Calculated properties

SrAlB3O7 in Cmme, (110) surface, ending in half a plane of BO over O, from the bulk band edges
functional: hybrid DFT (HSE06)
conduction band minimum below the vacuum level: 1.25 eV

Ni5Ag4 in #139
functional: DFT (r2SCAN)
computed bandgap: 0.00 eV

SmCoB5O10 in #14
functional: r²SCAN+U
hole effective mass at 5° from the c axis: 25 mₑ
hole effective mass along [010]: 27 mₑ

ZrV14W in Cmmm
functional: DFT (r2SCAN)
shortest V–V bond length: 2.52 Å
nearest-neighbour V–W distance: 2.67 Å
nearest-neighbour Zr–V distance: 2.67 Å